DFT results

DFT-PBEsol run on cubic RbW (Pm-3m) (remark: doubtful: the cell and its end members may not have kept one structure) finished: mixing energy relative to Rb and W in the Im-3m structure = 3560 meV/atom